Calculated properties

When a C3S2(101) slab (space group No. 64) is calculated with r2SCAN+rVV10, the surface energy is 0.1 J m-2.